Simulation summary

Compound & Space group & Theory & Energy separation between the VBM and the split-off band [eV] & Hole-band spin splitting [meV] & Spin-splitting parameter α of the valence band [eV Å] & Spin splitting of the conduction band [meV] & Coefficient α of the linear-in-k spin splitting in the conduction band [eV Å] \\
\hline
K$_2$Hg$_2$Te$_2$Se & C2/m, no. 12 & r2SCAN + spin-orbit coupling & 0.52 & 0.00 & 0.00 & 0.00 & 0.00 \\
Cs$_2$TlIrF$_6$ & Fm-3m, no. 225 & r2SCAN + spin-orbit coupling & 0.74 & 0.00 & 0.00 & 0.00 & 0.00 \\
MgGaAlTe$_4$ & I-4, no. 82 & r2SCAN + spin-orbit coupling & 0.81 & 14 & 0.27 & 0.00 & 0.06 \\
antiperovskite Ca$_3$BiN & Pm-3m, no. 221 & r2SCAN + spin-orbit coupling & 0.87 & 0.00 & 0.00 & 0.00 & 0.00 \\